crystal	space group	system	method	lattice thermal conductivity within one 100 nm grain (a) [W/(m K)]	lattice thermal conductivity within one 100 nm grain (b) [W/(m K)]	lattice thermal conductivity within one 100 nm grain (c) [W/(m K)]
CoTiO3	R-3	at 300 K	r2SCAN+U	6.3	6.3	5.8